Calculated properties

At the DFT-HSE06 level, Cs2NaNF6 in Fm-3m shows a computed VBM–CBM gap of 4.22 eV.